MgCdMnTe3 in P3m1 by r2SCAN+rVV10 => volume of the conventional unit cell 197.9 Å³, number of atoms in the cell 6
Pt2NiZn in I4/mmm by MACE-MPA-0 (machine-learned potential) => volume of the conventional unit cell (8 atoms) 111.6 Å³, volume per atom 13.95 Å³
Li2CdGeSe2Te2 in Fmm2 by PBEsol (remark: doubtful: two programs disagree under PBEsol) => volume of the conventional unit cell 861.5 Å³, number of atoms in the cell 32
ZrVGe in I4/mmm by PBEsol => volume of the conventional unit cell 197.5 Å³, number of formula units Z 4, volume per atom 16.45 Å³
Ba2(CN2)Cl2 in C2/m by HSE06 => volume of the conventional unit cell 350.3 Å³, number of atoms in the cell 14, volume per atom 25.02 Å³
NaLa2TaO6 in P21/c by r²SCAN => volume of the conventional unit cell (20 atoms) 277.6 Å³, volume per atom 13.88 Å³
YInW2N6 in I41/a by r²SCAN => volume of the conventional unit cell 2090 Å³, number of atoms in the cell 160
CsRbHfCl6 in F-43m by MACE-MPA-0 (machine-learned potential) => volume of the conventional unit cell 1195 Å³, number of formula units Z 4, volume per atom 33.20 Å³
Y3ScCu4Si4 in C2/m by BEEF-vdW => volume of the conventional unit cell 433.7 Å³, number of atoms in the cell 24
HfTa4 in C2/m by rev-vdW-DF2 => volume of the conventional unit cell (Z = 2) 186.8 Å³
AuSn2Sb3 in Cc by r²SCAN => volume of the conventional unit cell 812.0 Å³, number of atoms in the cell 24
Hf2Pt3Pd in P4mm by PET-MAD-S 1.6 (machine-learned potential) => volume of the conventional unit cell 102.7 Å³, number of formula units Z 1